Calculated properties

Crystal; Space group; Case; Method; Remark; Result
orthorhombic C₁₁H₁₀Cl₂N₄OZn; Fdd2; -; r²SCAN+rVV10; -; "pressure coefficient of the band gap dE_g/dP -13.2 meV/GPa; computed band gap volume deformation potential 0.20 eV; computed dE_g^dir/d ln V 0.17 eV; B 14.8 GPa"
Mg3Zn3S2Se4; Cm; +2% uniaxial strain along [010]; GGA-PBEsol; -; lowest ω_opt(Γ) (< 0 if imaginary) 51.11 cm^-1
hexagonal SiC; P6₃mc; V_Si-mediated N_Si diffusion, 4H, q=-2, unpaired electrons: 1; HSE; -; "E_mig within the (0 0 1) plane 6.14 eV; highest transition state energy for dopant hopping 4.61 eV"
α-Sr₂VO₄; -; (101) facet, top layer half a plane of O, then Sr; r²SCAN; -; work function φ 2.14 eV
P2WO8; P-1; H substituting for O (site 4 of 6), 1 in 32; optB88-vdW; doubtful; total spin moment per cell 0.126 μ_B
BiCrHfO6; P42nm; -; r²SCAN+U; -; bulk modulus 195 GPa
marcasite-type OsP₂; -; -; r²SCAN; -; binding energy per atom relative to free atoms (SOC included) 5.45 eV/atom
La₀.₉Sn₀.₁O₁.₅₅/GaN; -; -; r²SCAN with hybrid band edges; "a learned potential made the glass; this method failed a lab check: barrier for electrons"; conduction band offset ΔE_c (positive if lower in the semiconductor) 1.283 eV
monoclinic CaSb₂F₈; C2/m; -; r²SCAN+rVV10; -; "mean Ca Bader volume 11.9 Å3; mean Sb Bader volume 18.0 Å3; mean F Bader volume 15.2 Å3"
full-Heusler Co₂FeAl; -; -1% (001) biaxial strain; HISS; -; lowest ω_opt(Γ) (< 0 if imaginary) 231.7 cm^-1
MgZn4S5; P3m1; Gd on Zn's site, site 1b at 1/3 2/3 0.1; r²SCAN with HSE06 band edges; further charges may be stable; emission FWHM at room temperature for hole capture in charge state 0 0.32 eV
SrNi4Sn2; I4/mcm; -; r²SCAN; -; magnetization M 0.00 μB/atom
monoclinic Na₃Nd₂TbSe₆; C2/m; -; r²SCAN+rVV10 shifted to the HSE06 gap; 4f levels left out; "computed absorption onset energy minus bandgap 0.81 eV; E_onset (direct absorption, α = 10/μm) 3.41 eV; direct optical absorption coefficient α at λ = 589 nm 0.00 per μm; η_max of an ideal 0.5 μm thick solar cell (direct transitions only) 1.6 %"
tetragonal Rb₂K₂OAt₂; I4/mmm; -; r²SCAN+rVV10; -; "density of states effective mass for electrons 0.29 m_0; effective DOS N_c (T = 300 K) 4e+18 cm^-3; E_CB2 − E_CB1 1.22 eV; effective mass of holes 2.4 m_0; m*_DOS,h 6.8 m_0; N_V (300 K) 4.5e+20 cm^-3"
orthorhombic Sc₁₂Ni₅Bi; Immm; -; r²SCAN; -; "number of electrons in occupied 6p states per Bi atom 4.1; barycentre of the filled part of the Bi 6p band referenced to the Fermi energy -3.40 eV"
rhombohedral Bi₂Te₃; R-3m; -; r²SCAN+SOC; The undoped crystal's own electrons and holes change the coefficient by 10 μV/K or more up to 10¹⁹ per cm³ at 300 K, up to 10²⁰ at 600 K and up to 10²⁰ at 900 K, and the second set's often at heavier doping and lower temperature too. Those values hang on the gap, and on giving electrons and holes the same relaxation time. r2SCAN usually makes a gap too narrow. HSE06 gives these bands a gap of 0.09 eV; "electrical conductivity per relaxation time σ/τ of the undoped material at room temperature 0.68 ×10¹⁸ per Ω m s; electrical conductivity per relaxation time σ/τ of the undoped material at 600 K 3.6 ×10¹⁸ per Ω m s; electrical conductivity per relaxation time σ/τ of the undoped material at 900 K 7.7 ×10¹⁸ per Ω m s"
Sn (100)–CdF₂ (110) (fluorite structure) interface; -; -; r²SCAN+rVV10; this method failed a lab check: a work of adhesion's change between two substrates; "ideal work of separation 0.64 J/m²; adhesion work (no more than twice the surface energy of the metal) 0.64 J/m²; θ_c 85 degrees"
monoclinic BaNi₂HfO₆; Cm; -; r²SCAN+U; -; cell volume per atom 12.1 A^3/atom
Mg2InSb2; P-3m1; -; r²SCAN+rVV10; -; barycentre of the filled part of the Sb 5p band referenced to the Fermi energy -2.36 eV
Lu2Pt; Pnma; (010) surface, 9.2 Å film; r²SCAN+SOC; doubtful: it includes the strain energy of another functional's geometry; E_surf 1.28 J/m²
trigonal ordered Na₀.₅Li₀.₅NbS₂; P-3m1; -; r²SCAN; -; formation energy -1.49 eV/atom
orthorhombic ordered CdS₀.₂₅Te₀.₇₅; Amm2; -; GGA-PBEsol; -; computed direct band gap 0.208 eV
trigonal BaPtSeO₆; P312; -; r²SCAN; -; "B/G ratio 2.51; longitudinal elastic wave velocity (v_l) 5.15 km s⁻¹; shear wave velocity 2.63 km s⁻¹; average acoustic velocity 2.94 km s⁻¹; Debye characteristic temperature 360 K; κ_L,min 0.98 W/(m·K)"
rhombohedral RbPb₂PuO₆; R3; -; r²SCAN; -; "density of states effective mass for electrons 23 m_0; effective DOS N_c (T = 300 K) 2.7e+21 cm^-3; separation between the lowest conduction band and the next one of the same spin 0.01 eV; effective mass of holes 2.3 m_0; m*_DOS,h 2.6 m_0; N_V (300 K) 1.1e+20 cm^-3"